First-principles data

* Cu3AgZn2Si2S8 in C2: PBEsol unit cell volume (32 atoms) 581.8 Å³
* orthorhombic Ni1 Ru1 Ti1 W1 in No. 47: r2SCAN unit cell volume 55.40 Å³, number of atoms in the cell 4
* beta-HfNBr: r²SCAN+rVV10 unit cell volume (hexagonal axes) 329.8 Å³, number of formula units Z 6, volume per atom 18.32 Å³
* SnSb2 in P-3m1: r²SCAN+rVV10 unit cell volume (9 atoms) 265.3 Å³
* cubic Cr3 In1 N1 in No. 221: PBE unit cell volume (5 atoms) 60.29 Å³
* Al5BiP4 in R-3m: r²SCAN+rVV10 unit cell volume (hexagonal axes, 30 atoms) 537.0 Å³
* omega-Zr in No. 191: PBEsol unit cell volume (3 atoms) 66.68 Å³
* tetragonal Be1 Mg3 N2 O1 in No. 123: r2SCAN unit cell volume (Z = 1) 71.53 Å³
* Al in Fm-3m: PBE unit cell volume (4 atoms) 65.87 Å³, volume per atom 16.47 Å³
* hexagonal ordered Si1.5Ge1.5N4 in No. 174: PET-OMAD-S+D3(BJ) (machine-learned potential) unit cell volume (14 atoms) 157.2 Å³, volume per atom 11.23 Å³
* GeSi3O8 in Cmmm: PBEsol unit cell volume 199.8 Å³, number of atoms in the cell 24, volume per atom 8.323 Å³
* tetragonal Au2 Sc1 in No. 139: RPBE unit cell volume (6 atoms) 115.6 Å³, volume per atom 19.26 Å³
* rhombohedral B1 Ga1 Sb2 in No. 160: PET-OMAD-S (machine-learned potential) unit cell volume (hexagonal axes, 12 atoms) 273.0 Å³
* monoclinic C1 Ga3 N2 P1 Si1 in No. 6: r2SCAN unit cell volume (8 atoms) 103.5 Å³
* trigonal C2 Sc1 Te2 Y3 in No. 156: optB88-vdW unit cell volume (Z = 1) 170.2 Å³, volume per atom 21.28 Å³
* trigonal V2 W7 in No. 164: r2SCAN unit cell volume 138.2 Å³, number of formula units Z 1, volume per atom 15.35 Å³
* rhombohedral Cd2 Mg1 O5 Zn2 in No. 160: r2SCAN unit cell volume (hexagonal axes) 403.9 Å³, number of formula units Z 3
* hexagonal Co1 Ru3 in No. 194: PBEsol unit cell volume (Z = 2) 99.92 Å³, volume per atom 12.49 Å³
* monoclinic O21 P6 Ru1 Ta2 in No. 14: r2SCAN unit cell volume 795.6 Å³, number of atoms in the cell 60
* orthorhombic Ta3 W13 in No. 38: r2SCAN unit cell volume (Z = 2) 521.3 Å³
* monoclinic Mo1 N5 Nb2 Ti2 in No. 8: PET-OMAD-S (machine-learned potential) unit cell volume (Z = 2) 198.5 Å³
* orthorhombic Al3 Ta1 Ti2 in No. 65: PBEsol unit cell volume 190.9 Å³, number of atoms in the cell 12
* AlBNAs in R3m: PBE+rVV10L unit cell volume (hexagonal axes) 150.9 Å³, number of atoms in the cell 12
* tetragonal Ni1 Pd1 Sn2 in No. 123: r2SCAN unit cell volume 68.89 Å³, number of atoms in the cell 4